Calculated properties

niobium manganese germanide (NbMnGe) [P6̄2m]; DFT (PBEsol); unit cell volume: 127.0 Å³; number of formula units Z: 3